Simulation summary

- NaCN$_{2}$H (Pbcm): r2SCAN average electron effective mass 0.71 m₀
- Pt$_{3}$TeS$_{5}$ (Cm): r2SCAN+D3(BJ) cell parameter a 12.11 Å, b-axis length 3.629 Å, lattice constant c 8.194 Å, density 8.154 g/cm³, avg. NN distance r$_{NN}$ 2.413 Å, angle between the a and c axes of the conventional cell 98.93 °
- Cr3O4 (I41/amd): r2SCAN+U max. AM spin splitting 0.15 eV, mean altermagnetic band splitting 0.031 eV
- Na2Zn2O3 (P43212): r2SCAN average Bader volume per Na atom 8.6 Å3, average Bader volume per Zn atom 11.4 Å3, average Bader volume per O atom 16.2 Å3